Computed values

amorphous B0.6Ta0.4O1.9 on GaN by dielectric-dependent PBE0 (remark: a learned potential made the glass) → calculated dielectric film band gap (E_g) 6.770 eV